DFT results

According to PET-OMat-S+D3(BJ) (machine-learned potential), a sheet of 1T-HfS2 [P-3m1] (3 layers) has a cleavage energy Ecl of 0.43 J m⁻². At the PET-OMat-S+D3(BJ) (machine-learned potential) level, a 2D form of BiSbS₃ [No. 160] (2 layers) shows a cleavage energy Ecl of 0.32 J m⁻². According to PBE+D3(BJ), a sheet of 2H-TaS2 [P63/mmc] (3 layers) has a cleavage energy Ecl of 0.55 J m⁻². According to MACE-MPA-0+D3(BJ) (machine-learned potential), a 2D form of ordered In₀.₅Ga₀.₅Se [No. 156] (1 layer) has a cleavage energy Ecl of 0.30 J m⁻². According to r2SCAN+rVV10, a 2D form of 1T-tin disulfide (4 layers) has a cleavage energy Ecl of 0.28 J m⁻². At the r2SCAN+D3(BJ) level, a 2D form of WSeTe [No. 186] (1 layer) shows a cleavage energy Ecl of 0.48 J m⁻². According to rev-vdW-DF2, a 2D form of ordered GeSe₀.₅Te₀.₅ [No. 11] (1 layer) has a cleavage energy Ecl of 0.49 J m⁻². According to PBE+D3(BJ), a 2D form of ordered W₀.₅Mo₀.₅Se₂ [No. 51] (2 layers) has a cleavage energy Ecl of 0.58 J m⁻².